Calculated properties

Formula  Space group  Method  Result
LiBa2ReN4  P21/m  r²SCAN shifted to the HSE06 gap  energy at which direct absorption first reaches 1 per micrometre 3.11 eV; calculated absorption onset energy minus bandgap 0.28 eV; energy at which direct absorption first reaches 10 per micrometre 3.76 eV; direct optical absorption coefficient α at λ = 589 nm 0.00 per μm; ideal solar cell efficiency for a 0.5 μm thick absorber with direct absorption only 3.6 %
K₃Sc₂NpTe₆  C2/m, no. 12  hybrid DFT (HSE06)  calculated energy band gap 1.58 eV
C4H14I6N2Pb  P21/c  r²SCAN+rVV10  energy above hull (E_hull) 78 meV per atom; cohesive energy 3.45 eV/atom; crystallographic density Dx 3.74 g/cm3; DFT+SOC formation energy -0.288 eV/atom
Fe₂Rh₉Ir  P4/mmm, no. 123  DFT (r2SCAN)  EFG Vzz (Fe) -0.13 ×10²¹ V/m²; quadrupole asymmetry parameter for iron 0.00